DFT results

Formula, Symmetry, Functional, Result
BiCdP, I212121, vdW-DF3-opt2, unit cell volume 326.4 Å³; number of formula units Z 4; volume per atom 27.20 Å³
MgLa2GeO6, R-3, HSE06, volume of the conventional unit cell (hexagonal axes) 350.1 Å³; number of formula units Z 3
AlGa4Cu3, P4/mmm, r2SCAN+rVV10, cell volume (8 atoms) 115.8 Å³
InCsClBr, P4mm, vdW-DF-cx, cell volume V (4 atoms) 128.4 Å³
CsRbNa4AsP, C2, HSE06, volume of the conventional unit cell 1023 Å³; number of atoms in the cell 32; volume per atom 31.98 Å³
Ba2LaTaO6, C2/m, PBEsol, cell volume (20 atoms) 317.0 Å³
In3CuLa, Fmm2, BEEF-vdW, unit cell volume 501.6 Å³; number of formula units Z 4; volume per atom 25.08 Å³
HgB2C8N8, P-3m1, PET-MAD-S 1.6+D3(BJ) (machine-learned potential), volume of the conventional unit cell (Z = 1) 318.7 Å³; volume per atom 16.77 Å³
CuCdTh4, I422, r²SCAN, cell volume (Z = 2) 331.3 Å³
BaSrAgSbO6, I-4, MACE-MPA-0 (machine-learned potential), conventional cell volume 297.7 Å³; number of atoms in the cell 20
HfGdB4, P6/mmm, r²SCAN, unit cell volume 66.42 Å³; number of atoms in the cell 6
AlCu, P4/mmm, LDA, volume of the unit cell 25.29 Å³; number of formula units Z 1